formula; symmetry; theory; result
CaFeO(AsO4); C2/c, #15; r2SCAN meta-GGA; unit-cell volume (Z = 4) 386.9 Å³
Mg5Ru; C2/m, #12; r2SCAN meta-GGA; volume of the unit cell (Z = 2) 232.3 Å³
NH4Cl; P-43m, #215; SCAN; "cell volume V (6 atoms) 55.38 Å³; volume per atom 9.230 Å³"
HfZrNb2O8; Pm; MACE-MPA-0 (machine-learned potential); "volume of the conventional unit cell 136.6 Å³; number of atoms in the cell 12"
Rh4AgLi; Pmmm, #47; WC; "cell volume 83.61 Å³; number of atoms in the cell 6"
α-cristobalite SiO2; -; DFT-LDA; conventional cell volume (12 atoms) 169.0 Å³
Hg6PAs3; R-3m, #166; r2SCAN meta-GGA; "unit cell volume (hexagonal axes) 791.6 Å³; number of atoms in the cell 30"
HfV3Si8; Amm2; r2SCAN meta-GGA; "cell volume V (Z = 2) 330.5 Å³; volume per atom 13.77 Å³"